{"compound": "Ca4CuIn3", "space_group": "P4/mmm", "method": "DFT (r2SCAN)", "ΔHf [eV/atom]": -0.42}
{"compound": "trigonal Bi-Ni-Cu-Sn compound BiNi8CuSn2", "space_group": "P3m1, #156", "method": "AM05", "remark": "doubtful: it includes the strain energy of another functional's geometry", "ΔHf [eV/atom]": -0.05}
{"compound": "hexagonal V4ZnGeC2", "space_group": "P-6m2, #187", "method": "DFT (r2SCAN)", "ΔHf [eV/atom]": -0.50}
{"compound": "tetragonal magnesium beryllium tin phosphide (MgBeSn2P4)", "space_group": "I-4, #82", "method": "MS1", "ΔHf [eV/atom]": -0.31}